CuAlO2 (space group R3m) was studied in SevenNet-l3i5 (machine-learned potential), where its unit cell volume (hexagonal axes) equals 140.0 Å³, its number of atoms in the cell equals 12 and its volume per atom equals 11.67 Å³.

Within PET-OMat-S (machine-learned potential), La<sub>3</sub>SbBi<sub>2</sub> (space group Immm) is found to have a unit cell volume (Z = 2) of 436.2 Å³.

potassium actinium scandium selenide (K<sub>2</sub>AcScSe<sub>4</sub>) (space group P2/m) was studied in r2SCAN+SOC, where its unit cell volume equals 244.3 Å³ and its number of atoms in the cell equals 8.

Within mBEEF, ZnGa2 (space group Fm-3m) is found to have a unit cell volume (12 atoms) of 215.2 Å³.